Computed values

orthorhombic Ta3W5 (Pmmm, no. 47) by MS2 => unit cell volume 129.1 Å³, number of formula units Z 1
rhombohedral Ti4NbC2N3 (R3m, no. 160) by PBEsol => unit cell volume (hexagonal axes) 293.8 Å³, number of formula units Z 3, volume per atom 9.793 Å³